Simulation summary

Formula; Symmetry; lab value; Functional; Formation energy [eV/atom]
Hf3Pb; I4/mmm, tetragonal; -; DFT-r2SCAN; -0.1
Al3NP2; P3m1, trigonal; -; DFT-PBEsol; -0.6
RuRhAgTi; F-43m, cubic; -; DFT-PBEsol; -0.1
SrCa2H4Te; R3m, rhombohedral; -; DFT-r2SCAN; -0.9
Cs2AgF5; F222, orthorhombic; -; DFT-r2SCAN; -2.1
O1-lithium titanium disulfide; -; -; DFT-r2SCAN; -1.7
D03 V3Al; -; -; DFT-PBE; -0.1
TeS2; Pbca; -; r2SCAN+D4; 0.2
Sr2Fe2O5; Cmmm, orthorhombic; Sr2Fe2O5 (Ima2): formation enthalpy -509.6 kcal/mol, or -2.455 eV/atom (298 K); r2SCAN+U; -2.4
CeSnN; P4/nmm, tetragonal; -; DFT-r2SCAN; -1.1
CaTaO3(OH); P2_1, monoclinic; -; DFT-PBEsol; -2.7
Ca2ReO5(CN); Pm, monoclinic; -; r2SCAN+rVV10; -1.9
LaBi2SbO6; P2_1, monoclinic; -; DFT-r2SCAN; -1.9
WVGeSi3; P4mm, tetragonal; -; PET-OMat-S (machine-learned potential); -0.3
Ti2CN; P-6m2; -; DFT-PBEsol; -1.2
SrGe4; I4/mmm, tetragonal; -; DFT-r2SCAN; -0.2